Calculated properties

r2SCAN+rVV10 shifted to the HSE06 gap run on orthorhombic SO₂ClF [Pca2₁] finished: na(589 nm) = 1.60, real part of the refractive index for E ∥ b at 589 nm = 1.55, refractive index nc at 589 nm = 1.64
r2SCAN shifted to the HSE06 gap run on NaAg2LuF8 [I422] finished: ordinary refractive index at 589 nm = 1.67, refractive index nc at 589 nm = 1.85
r2SCAN shifted to the HSE06 gap run on Ca6N3Br2F [P-3m1] finished: ordinary refractive index at 589 nm = 2.17, refractive index nc at 589 nm = 2.20
r2SCAN shifted to the HSE06 gap run on orthorhombic thallium calcium oxide Tl₂CaO₄ [Cmcm] finished: na(589 nm) = 2.56, real part of the refractive index for E ∥ b at 589 nm = 2.58, refractive index nc at 589 nm = 2.80
r2SCAN+U+rVV10 shifted to the HSE06 gap run on Pb2MnBr6 [C2/m] finished: n(589 nm) at 41° from the a axis = 2.30, real part of the refractive index for E ∥ b at 589 nm = 2.31, refractive index at 589 nm at 40° to the c axis = 2.34
r2SCAN+rVV10 shifted to the HSE06 gap run on α-lanthanum sulfide finished: na(589 nm) = 2.87, real part of the refractive index for E ∥ b at 589 nm = 2.84, refractive index nc at 589 nm = 2.89 [expt.: La2S3 (phase not stated): refractive index = 2.85 (at 589 nm); La2S3 (γ, Th3P4-defect structure, I-43d): refractive index = 2.8 (at 550 nm)]
r2SCAN+U+rVV10 shifted to the HSE06 gap run on hexagonal cesium titanium chloride Cs₃Ti₂Cl₉ [P6₃/mmc] finished: ordinary refractive index at 589 nm = 1.82, refractive index nc at 589 nm = 1.84
r2SCAN+rVV10 shifted to the HSE06 gap run on orthorhombic cesium tin oxide Cs₂SnO₂ [P2₁2₁2₁] finished: na(589 nm) = 2.09, real part of the refractive index for E ∥ b at 589 nm = 2.15, refractive index nc at 589 nm = 2.06